Simulation summary

| Crystal | Symmetry | Functional | ρλ figure of merit for basal-plane transport [10⁻¹⁶ Ω m²] | ρλ along the c-axis [10⁻¹⁶ Ω m²] |
|---|---|---|---|---|
| Ti2C | R-3m | DFT (PBE) | 10.48 | 19.72 |